Calculated properties

We ran PBEsol on B2 CoHf (remark: not the ground state; without LO-TO splitting) and found that its maximum zone-center phonon frequency (no LO-TO splitting) is 173 1/cm.
We ran r²SCAN+U on NaDyNiWO6 in P21 and found that its average Na Bader charge is 0.89 e, its average Dy Bader charge is 2.22 e, its average Ni Bader charge is 1.38 e, its average W Bader charge is 3.16 e and its average O Bader charge is -1.27 e.
When SrCdFeGaO₅ in P2₁2₁2₁ is calculated with r²SCAN+U, the K_0 is 141 GPa.
We ran r²SCANh on SrCa₂MoN₄ in Pmn2₁ and found that its photon energy at which the absorption coefficient reaches 10 μm⁻¹ is 4.055 eV, its power reflection coefficient at 589 nm is 16.67 %, its optical constant n at 589 nm is 2.380, its extinction coefficient k at 589 nm is 0.000, its optical constant n at 193 nm is 2.253 and its extinction coefficient k at 193 nm is 1.134.